Simulation summary

triclinic VLi5O4 (space group P-1) by r2SCAN+U → electric field gradient (EFG) Vzz at vanadium nuclei -5.22 ×10²¹ V/m², V quadrupolar asymmetry parameter ηQ 0.96, magnitude of the V quadrupole coupling constant 6.57 MHz, highest-frequency V NQR line 1.27 MHz
orthorhombic Bi5Ba (space group Immm) by r2SCAN+rVV10 → electric field gradient (EFG) Vzz at barium nuclei -5.97 ×10²¹ V/m², Ba quadrupolar asymmetry parameter ηQ 0.68, magnitude of the Ba quadrupole coupling constant 34.1 MHz, highest-frequency Ba NQR line 18.3 MHz
trigonal LaPbKBr6 (space group P-31c) by r2SCAN+rVV10 → electric field gradient (EFG) Vzz at potassium nuclei 0.38 ×10²¹ V/m², K quadrupolar asymmetry parameter ηQ 0.00, magnitude of the K quadrupole coupling constant 0.559 MHz, highest-frequency K NQR line 0.279 MHz, electric field gradient (EFG) Vzz at lead nuclei 2.23 ×10²¹ V/m², Pb quadrupolar asymmetry parameter ηQ 0.00
orthorhombic Sc3GeTe2 (space group Fddd) by r2SCAN meta-GGA → electric field gradient (EFG) Vzz at germanium nuclei 0.49 ×10²¹ V/m², Ge quadrupolar asymmetry parameter ηQ 0.10, magnitude of the Ge quadrupole coupling constant 2.31 MHz, highest-frequency Ge NQR line 0.384 MHz
rhombohedral Ni8MgCa3 (space group R3m) by r2SCAN meta-GGA → electric field gradient (EFG) Vzz at magnesium nuclei 0.03 ×10²¹ V/m²
monoclinic RuMnCaSrO6 (space group P2_1) by r2SCAN+U → electric field gradient (EFG) Vzz at ruthenium nuclei 3.39 ×10²¹ V/m², Ru quadrupolar asymmetry parameter ηQ 0.67, magnitude of the Ru quadrupole coupling constant 37.7 MHz, highest-frequency Ru NQR line 10.5 MHz
ZrNbBi (space group I4/mmm) by r2SCAN meta-GGA → electric field gradient (EFG) Vzz at zirconium nuclei -6.26 ×10²¹ V/m², Zr quadrupolar asymmetry parameter ηQ 0.00, magnitude of the Zr quadrupole coupling constant 26.7 MHz, highest-frequency Zr NQR line 8.00 MHz, electric field gradient (EFG) Vzz at niobium nuclei -11.7 ×10²¹ V/m², Nb quadrupolar asymmetry parameter ηQ 0.05
monoclinic Zn2Pd8Ti (space group C2/m) by r2SCAN meta-GGA → electric field gradient (EFG) Vzz at titanium nuclei 0.69 ×10²¹ V/m², Ti quadrupolar asymmetry parameter ηQ 0.59, magnitude of the Ti quadrupole coupling constant 4.11 MHz, highest-frequency Ti NQR line 0.849 MHz, electric field gradient (EFG) Vzz at zinc nuclei -1.90 ×10²¹ V/m², Zn quadrupolar asymmetry parameter ηQ 0.36
tetragonal AlMoW2 (space group P4_2/mmc) by r2SCAN meta-GGA → electric field gradient (EFG) Vzz at aluminum nuclei 0.42 ×10²¹ V/m², Al quadrupolar asymmetry parameter ηQ 0.94, magnitude of the Al quadrupole coupling constant 1.50 MHz, highest-frequency Al NQR line 0.400 MHz
monoclinic TaCs2I4Cl2 (space group C2/m) by r2SCAN+rVV10 → electric field gradient (EFG) Vzz at chlorine nuclei 5.60 ×10²¹ V/m², Cl quadrupolar asymmetry parameter ηQ 0.14, magnitude of the Cl quadrupole coupling constant 11.1 MHz, highest-frequency Cl NQR line 5.55 MHz
Sc4SiSb (space group C2/c) by r2SCAN meta-GGA → electric field gradient (EFG) Vzz at silicon nuclei 4.64 ×10²¹ V/m², Si quadrupolar asymmetry parameter ηQ 0.01, electric field gradient (EFG) Vzz at antimony nuclei 7.97 ×10²¹ V/m², Sb quadrupolar asymmetry parameter ηQ 0.76, magnitude of the Sb quadrupole coupling constant 105 MHz, highest-frequency Sb NQR line 28.8 MHz
monoclinic Al2In4Ba3 (space group C2/m) by r2SCAN meta-GGA → electric field gradient (EFG) Vzz at aluminum nuclei 1.26 ×10²¹ V/m², Al quadrupolar asymmetry parameter ηQ 0.17, magnitude of the Al quadrupole coupling constant 4.46 MHz, highest-frequency Al NQR line 1.33 MHz